| formula | symmetry | functional | result |
|---|---|---|---|
| BaAu2Sb2 | P4/nmm | r²SCAN+rVV10 | plasma energy ħω_p 4.33 eV; vF,rms 6.82 ×10⁵ m/s; ρλ 19.4 ×10⁻¹⁶ Ω m²; ωp,min 2.68 eV; maximum plasma energy ħω_p 4.95 eV; figure of merit ρλ along the optimal transport axis 15.1 ×10⁻¹⁶ Ω m² |
| HfTiAu2 | P4mm | r²SCAN | ⟨V_Bader⟩(Hf) 16.8 Å^3; ⟨V_Bader⟩(Ti) 12.2 Å^3; ⟨V_Bader⟩(Au) 21.7 Å^3 |
| Ti2FeCoRh2Al2 | P-4m2 | r²SCAN | stiffness coefficient c11 365 GPa; stiffness coefficient c12 109 GPa; stiffness coefficient c13 131 GPa; stiffness coefficient c33 342 GPa; stiffness coefficient c44 129 GPa; stiffness coefficient c66 105 GPa |
| Sr3CrP3 | Cmce | r²SCAN+rVV10 | distance to the convex hull 23 meV per atom; atomisation energy per atom 3.97 eV/atom; density ρ 3.66 g/cm³ |
| Zr2Pd5Pt5 | C2/m | r²SCAN | R(450 nm) 57 %; R(550 nm) 58 %; R(633 nm) 58 %; R(650 nm) 58 % |
| Pb6SSe4Te | P3m1 | PET-OMat-S (machine-learned potential) | bulk modulus B0 43 GPa |
| K2PtTeSe | Imm2 | r²SCAN+rVV10 | EFG Vzz (Se) -21.3 ×10²¹ V/m²; electric field gradient asymmetry η at the selenium nucleus 0.38 |
| TcH3C2O2Cl2 | P-1 | r²SCAN+rVV10 | shear modulus μ 9.5 GPa; tensile modulus 23.2 GPa; ν 0.23; density ρ 2.83 g/cm³; incompressibility K 13.5 GPa; universal anisotropy 1.1 |